First-principles data

According to HSE06, C on Si's site next to P on Ge's site in zinc-blende SiGe (space group F-43m) (an ordered alloy) (remark: C_Si–P_Ge(+1) can rearrange into a lower defect; C_Si(0) can rearrange into a lower defect) has a binding energy Eb for (C_Si-P_Ge)[+] from C_Si[0] + P_Ge[+] (isolated defects minus complex) of -0.49 eV.

According to r2SCAN+rVV10, the hexagonal WSe₂(0001)/rhombohedral GeTe(112̄0) interface has an ideal work of separation (W_sep) of 0.29 J m⁻², a minimum interfacial distance of 3.58 Å and a dipole-induced potential shift at the interface of -0.03 eV.

At the r2SCAN level, GaTa₄GeC₂ (space group #187) shows a second-order elastic constant C11 of 309 GPa, a second-order elastic constant C12 of 138 GPa, a second-order elastic constant C13 of 185 GPa, a second-order elastic constant C33 of 301 GPa and a second-order elastic constant C44 of 174 GPa.

According to r2SCAN+rVV10, NH₄VO₃ (space group #57) has an E_f of -1.39 eV atom⁻¹. As measured, NH4VO3 (Pbcm) has a formation enthalpy of -1053.1 kJ/mol, or -1.2127 eV/atom (298 K).